Simulation summary

Q: What does r2SCAN meta-GGA give for Cu$_2$O$_3$ (copper(III) oxide) [Ia$\bar{3}$]?
A: The d ln μ/d ln V of the magnetic moment μ is 1.03 and the bulk modulus is 186 GPa.

Q: What does HSE06+SOC give for SiAs2Te4 [R-3m]?
A: The Seebeck tensor component S$_{cc}$ at 600 K without doping is 99 uV/K.

Q: What does DFT-LDA give for Al$_4$CO$_4$ (aluminum tetraoxycarbide) [Cmc2$_1$]?
A: The average electron effective mass is 0.39 m0.

Task: estimate the r2SCAN meta-GGA result for Co$_7$Al [Fm$\bar{3}$m].
Answer: G 68 GPa

Task: estimate the HSE06 hybrid DFT result for Li$_6$La$_3$Bi$_3$Te$_4$O$_{24}$ [I4$_1$32].
Answer: computed lowest direct bandgap 4.72 eV

Q: What does r2SCAN meta-GGA give for MgZn$_2$SeTe$_2$ [Imm2]?
A: The average ε$_∞$ is 6.381 and the n$_∞$ (orientational average) is 2.526.

Task: estimate the r2SCAN+U+rVV10 result for Rb2MoBrCl6 [P1].
Answer: ΔE$_f$ -1.4 eV/atom

Task: estimate the r2SCAN+rVV10 shifted to the HSE06 gap result for K4AgCl6 [P4/mnc].
Answer: computed absorption onset relative to the band gap 0.24 eV, absorption threshold for vertical transitions at α = 10 μm⁻¹ 1.48 eV, linear absorption coefficient (direct transitions, 589 nm) 0.53 per μm and theoretical maximum power conversion efficiency of a 0.5 μm thick solar cell from direct absorption 21.0 %